Task: estimate the r2SCAN+rVV10 result for BaCdP (C2/m).
Answer: volume 29.1 Å3/atom

Q: What does r2SCAN give for MgGa2SnN4 (I-42m)?
A: The volume is 12.6 Å3/atom.

Task: estimate the r2SCAN+rVV10 result for monoclinic SnO2Se2Cl8 (C2/c).
Answer: volume 25.5 Å3/atom

Task: estimate the r2SCAN result for rhombohedral Sc4MgIr2Ga (R-3m).
Answer: volume 18.0 Å3/atom

Task: estimate the r2SCAN result for tetragonal TiMoCu (P4/nmm) ((100)-plane biaxial strain: +0.75%).
Answer: volume 14.6 Å3/atom

Q: What does r2SCAN give for orthorhombic Mn2C (Pbcn)?
A: The volume is 10.5 Å3/atom.

Q: What does r2SCANh give for trigonal Cs2Lu4Ga4Hf4O21 (P3)?
A: The volume is 16.1 Å3/atom.

Task: estimate the r2SCAN result for monoclinic Na3ThF7 (Cm).
Answer: volume 15.6 Å3/atom

Task: estimate the PBEsol result for half-Heusler TiPtGe (uniaxial [001] strain of +2%).
Answer: volume 17.3 Å3/atom

Task: estimate the PET-OMat-S (machine-learned potential) result for tetragonal TiTa4C4 (I4/m).
Answer: volume 12.2 Å3/atom

Task: estimate the r2SCAN result for orthorhombic La3NiGa2 (Pnma).
Answer: volume 26.6 Å3/atom

Task: estimate the MACE-MPA-0 (machine-learned potential) result for tetragonal Na2ZnSiSe4 (I-42m).
Answer: volume 23.7 Å3/atom